Computed values

r2SCAN shifted to the HSE06 gap gives TcO(SO<sub>4</sub>) (space group C2/c) a refractive index at 589 nm (at 27° from a) of 1.94, a refractive index at 589 nm (along b) of 2.44 and a refractive index at 589 nm (at 26° from c) of 2.85.

r2SCAN+U shifted to the HSE06 gap predicts that Li<sub>2</sub>Mn(CO<sub>3</sub>)(SO<sub>4</sub>) (space group P2<sub>1</sub>/m) has a refractive index at 589 nm (along b) of 1.55, a refractive index at 589 nm (nearly perpendicular to the bc plane) of 1.60 and a refractive index at 589 nm (at 3° from c) of 1.63.

r2SCAN shifted to the HSE06 gap gives lithium niobate (space group Pbcm) a refractive index at 589 nm (along a) of 2.29, a refractive index at 589 nm (along b) of 2.26 and a refractive index at 589 nm (along c) of 2.31. Experiment gives LiNbO3 (phase not stated) a refractive index of 2.23 (single crystal, at 1060 nm, in the basal plane, phase matching tuned at 107 C). Experiment gives LiNbO3 (trigonal, R3c) a refractive index of 2.2 (single crystal, at 633 nm, along c).

r2SCAN+rVV10 shifted to the HSE06 gap predicts that C<sub>8</sub>H<sub>16</sub>Cl<sub>3</sub>N<sub>4</sub>S<sub>2</sub>Sb (space group P-1) has a refractive index at 589 nm (at 48° from b) of 1.85, a refractive index at 589 nm (at 39° from c) of 1.93 and a refractive index at 589 nm (at 27° from a) of 1.95.

r2SCAN+rVV10 shifted to the HSE06 gap gives C<sub>20</sub>H<sub>20</sub>F<sub>4</sub>N<sub>8</sub>O<sub>10</sub> (space group P-1) a refractive index at 589 nm (at 29° from a) of 1.47, a refractive index at 589 nm (nearly perpendicular to the ac plane) of 1.86 and a refractive index at 589 nm (at 19° from c) of 1.88.

r2SCAN shifted to the HSE06 gap+SOC gives C<sub>6</sub>H<sub>16</sub>Br<sub>4</sub>N<sub>2</sub>Pb (space group P2<sub>1</sub>/c) a refractive index at 589 nm (perpendicular to the bc plane) of 1.88, a refractive index at 589 nm (along b) of 1.95 and a refractive index at 589 nm (along c) of 1.98.

r2SCAN+rVV10 shifted to the HSE06 gap predicts that schuetteite (basic mercuric sulfate) (space group P3<sub>1</sub>21) has a refractive index at 589 nm (across c) of 2.11 and a refractive index at 589 nm (along c) of 1.97.

r2SCAN shifted to the HSE06 gap predicts that RbCr3Se3 (space group P63/m) has a refractive index at 589 nm (across c) of 2.69 and a refractive index at 589 nm (along c) of 2.20.

r2SCAN+rVV10 shifted to the HSE06 gap predicts that TlPuS2 (space group R-3m) has a refractive index at 589 nm (across c) of 2.81 and a refractive index at 589 nm (along c) of 2.55.

r2SCAN+U shifted to the HSE06 gap predicts that Cr<sub>2</sub>Ge<sub>2</sub>O<sub>7</sub> (space group C2/m) has a refractive index at 589 nm (at 22° from c) of 1.92, a refractive index at 589 nm (along b) of 1.95 and a refractive index at 589 nm (at 12° from a) of 2.02.

r2SCAN shifted to the HSE06 gap gives CsCdPdF<sub>5</sub> (space group Imma) a refractive index at 589 nm (along a) of 1.59, a refractive index at 589 nm (along b) of 1.63 and a refractive index at 589 nm (along c) of 1.63.

r2SCAN+U shifted to the HSE06 gap predicts that CdNi<sub>2</sub>AsO<sub>6</sub> (space group P1) has a refractive index at 589 nm (at 54° from b) of 2.46, a refractive index at 589 nm (at 18° from c) of 3.11 and a refractive index at 589 nm (along a) of 3.91.